Simulation summary

Calculations on Tutton salt K2Cu(SO4)2·6H2O with r²SCAN yield a magnetisation μ_0M of 0.036 T. Calculations on K2FeNp3O12 in C2/m with r²SCAN yield a magnetisation μ_0M of 0.26 T.